Calculated properties

compound; symmetry; system; functional; result
C14 Mn2Ti; -; -; r2SCAN+DMFT at 600 K with a fixed double counting; magnetic-ion contribution to the states at the poorer edge of the DMFT gap (0 if there is no gap or a wide band sets it) 0.00 %
tetragonal Rh2Ti2La; I4/mmm, no. 139; double counting: fixed, bands: pbesol, kelvin: 600; PBEsol+DMFT at 600 K with a fixed double counting; magnetic-ion contribution to the states at the poorer edge of the DMFT gap (0 if there is no gap or a wide band sets it) 0.00 %
cubic Rh6RuCoFe8; Pm-3m, no. 221; double counting: fixed, bands: r2scan, kelvin: 600; r2SCAN+DMFT at 600 K with a fixed double counting; "magnetic-ion contribution to the states at the poorer edge of the DMFT gap (0 if there is no gap or a wide band sets it) 0.00 %; site-averaged persistent magnetic moment μ_Fe in DMFT 2.70 Bohr magnetons"
rhombohedral AlCo3Y2; R-3m, no. 166; double counting: fixed, bands: r2scan, kelvin: 600; r2SCAN+DMFT at 600 K with a fixed double counting; magnetic-ion contribution to the states at the poorer edge of the DMFT gap (0 if there is no gap or a wide band sets it) 0.00 %
CrRu3Si2; P-3m1; double counting: fixed, bands: r2scan, kelvin: 600; r2SCAN+DMFT at 600 K with a fixed double counting; magnetic-ion contribution to the states at the poorer edge of the DMFT gap (0 if there is no gap or a wide band sets it) 47 %
tetragonal Pd5NiTe; P4/mmm, no. 123; u: 4.0, double counting: fixed, bands: pbesol, kelvin: 600; PBEsol+DMFT at 600 K with U = 4 eV and a fixed double counting; magnetic-ion contribution to the states at the poorer edge of the DMFT gap (0 if there is no gap or a wide band sets it) 0.00 %
tetragonal V2AcLi2O6; P4/mmm, no. 123; double counting: following, bands: r2scan, kelvin: 600; r2SCAN+DMFT at 600 K; magnetic-ion contribution to the states at the poorer edge of the DMFT gap (0 if there is no gap or a wide band sets it) 0.00 %
orthorhombic GaFeMgO4; Imma, no. 74; double counting: following, bands: pbesol, kelvin: 600; PBEsol+DMFT at 600 K with no U on the anions; magnetic-ion contribution to the states at the poorer edge of the DMFT gap (0 if there is no gap or a wide band sets it) 0.00 %
hexagonal GaZnMn; P63/mmc, no. 194; double counting: fixed, bands: pbesol, kelvin: 600; PBEsol+DMFT at 600 K with a fixed double counting; "magnetic-ion contribution to the states at the poorer edge of the DMFT gap (0 if there is no gap or a wide band sets it) 0.00 %; site-averaged persistent magnetic moment μ_Mn in DMFT 3.11 Bohr magnetons"
Hf4CrFeAl6; P-3m1; double counting: fixed, bands: pbesol, kelvin: 600; PBEsol+DMFT at 600 K with a fixed double counting; magnetic-ion contribution to the states at the poorer edge of the DMFT gap (0 if there is no gap or a wide band sets it) 0.00 %
tetragonal AlMnSi; P4/nmm, no. 129; double counting: fixed, bands: r2scan, kelvin: 600; r2SCAN+DMFT at 600 K with a fixed double counting; magnetic-ion contribution to the states at the poorer edge of the DMFT gap (0 if there is no gap or a wide band sets it) 0.00 %
Co5Ni3; Im-3m; double counting: fixed, bands: pbesol, kelvin: 600; PBEsol+DMFT at 600 K with a fixed double counting; "magnetic-ion contribution to the states at the poorer edge of the DMFT gap (0 if there is no gap or a wide band sets it) 0.00 %; site-averaged persistent magnetic moment μ_Co in DMFT 1.27 Bohr magnetons"